Simulation summary

Q: What does DFT (r2SCAN) give for Ti2TaFe (I4/mmm) (remark: doubtful: it includes the strain energy of another functional's geometry)?
A: The formation energy is 0.0 eV per atom.